Simulation summary

| Compound | Space group | Case | Method | Remark | Result |
|---|---|---|---|---|---|
| rhombohedral CrFe3Zn2O8 | R-3m, #166 | - | GW (G₀W₀@r2SCAN) | - | calculated energy band gap 2.14 eV |
| tetragonal AgLaCa2F8 | I4/mmm, #139 | - | DFT (r2SCAN) | - | phonon cutoff frequency 443 1/cm; highest long-wavelength LO phonon frequency ω_LO 442 1/cm; average phonon frequency 224 1/cm; Debye characteristic temperature from the first moment of the phonon spectrum 430 K; largest gap in the vibrational density of states (VDOS) 0 1/cm; zero-point vibrational energy (ZPVE) 41.7 meV per atom |
| InTiN2 | P3 | - | DFT (r2SCAN) | - | volume per atom 12.9 Å³/atom |
| LiCu3Ru2O6 | C2/m | - | DFT (r2SCAN) | - | VB1–VB2 splitting in the spin channel of the VBM 0.00 eV |
| hexagonal AuMgBa | P-62m, #189 | +3% uniaxial deformation along [11-20] | SevenNet-0 (machine-learned potential) | doubtful: it relaxed to a cell whose proportions differ from the given one's by over 8% | strain energy E_s 0.617 meV per atom; uniaxial normal stress (compression negative) 0.041 GPa |
| orthorhombic Fe2PaB6 | Immm, #71 | - | DFT (r2SCAN) | - | absolute local spin moment on Fe including SOC 1.50 Bohr magnetons; spin contribution to the total magnetic moment with SOC 2.93 μB per formula unit |
| monoclinic PdNi3Hf3As4 | Pm, #6 | - | DFT (r2SCAN) | - | average QTAIM atomic volume of Hf 13.5 Å^3; average QTAIM atomic volume of Ni 13.2 Å^3; average QTAIM atomic volume of Pd 17.8 Å^3; average QTAIM atomic volume of As 20.6 Å^3 |
| monoclinic Sc2LiBr6 | C2/c, #15 | - | r2SCAN+rVV10 | - | energy above the convex hull 18 meV per atom; cohesive energy 3.93 eV atom⁻¹; mass density 3.94 g cm⁻³ |
| CdI2-type VCl2 | P-3m1 | - | optB88-vdW | in its own antiferromagnetic order | total magnetic moment per atom 0.00 μB/atom |
| CuTi2O5 | C2/c | - | DFT (r2SCAN) | - | root-mean-square displacement of oxygen atoms along a at 298 K 0.085 angstrom; r.m.s. amplitude of vibration of oxygen parallel to the b axis at 298 K 0.076 angstrom; rms displacement of O along c at 298 K 0.078 angstrom |
| cubic Mg4TeS3 | P-43m, #215 | - | DFT-PBEsol | - | static k value 7.2 |
| CuMgPtO4 | Imma | - | DFT (r2SCAN) | - | dω/dP of the highest-frequency phonon 5.1 cm-1/GPa; Grüneisen parameter of the highest-frequency mode 1.20; minimum phonon Gruneisen parameter with a low-frequency cutoff of 50 cm-1 -0.8; K 146 GPa |
| monoclinic In2PbTl2Br6 | C2/m, #12 | - | r2SCAN+rVV10 shifted to the HSE06 gap | - | principal index of refraction at λ = 589 nm with vibration direction 24° from c 2.40; b-axis refractive index at 589 nm 2.40; 589 nm refractive index along an indicatrix axis inclined at 39° to a 2.49 |
| Mg2Ti3O8 | P63mc | F on O's site, site 6c at 0.16 0.84 0.27 | r2SCAN with HSE06 band edges | further charges may be stable | PL FWHM (300 K, hole capture, initial charge 0) 0.59 eV |
| tetragonal Ir5Ta4 | I4/mmm, #139 | - | DFT (r2SCAN) | - | ε″ (interband, 3 eV) 26; ε″ (interband, 5 eV) 17 |
| Cu7Si | Fm-3m | - | r2SCAN+rVV10 | - | elongation of the Wulff shape 1; equilibrium crystal shape (ECS) flatness 1; area fraction of the dominant facet family in the Wulff shape 55 %; surface energy weighted by Wulff facet area fractions 1.825 J/m²; formation energy of a 5 nm nanoparticle 0.121 eV atom⁻¹; degree of sphericity of the equilibrium crystal habit 0.94 |
| tetragonal ZnFe5Sc2B2 | P4/mbm, #127 | - | DFT (r2SCAN) | - | ħω_p 3.34 eV; √⟨v_F²⟩ 3.25 ×10⁵ m/s; ρ·λ 16.9 ×10⁻¹⁶ Ω m²; lowest plasma frequency ω_p 2.35 eV; Drude plasma energy (maximum over directions) 4.73 eV; electrical resistivity times electron mean free path (ρ·λ) for transport along the best axis 9.21 ×10⁻¹⁶ Ω m² |
| orthorhombic Ge3As4(310) surface | Pnma, #62 | - | DFT (r2SCAN) | may be polar | γ_surf 0.46 J/m² |
| Ag2MnGeS4 | I-4 | - | r2SCAN and HSE06 | - | static k value 8.3 |
| triclinic C9H6N3O7Tb | P-1, #2 | - | hybrid DFT (HSE06) | 4f levels left out | calculated smallest direct gap 3.27 eV |
| monoclinic RuNF2 | C2/c, #15 | - | r2SCAN+rVV10 | the magnetic order is undecided | largest atom-resolved magnetic moment 0.30 Bohr magnetons; saturation magnetization 0.06 T; unsigned degree of spin polarisation at E_F 61 %; min(E_non-FM) − E_FM 0.0 meV per magnetic atom |
| tetragonal Co4YLaB4 | P4/mmm, #123 | - | DFT (r2SCAN) | - | volume per atom 12.5 Å³/atom |
| tetragonal Ga3Cd2Ni4 | I4/mmm, #139 | - | DFT (r2SCAN) | - | volume per atom 13.6 Å³/atom |
| ThPoO | P4/nmm | - | hybrid DFT (HSE06) | - | calculated energy band gap 1.13 eV |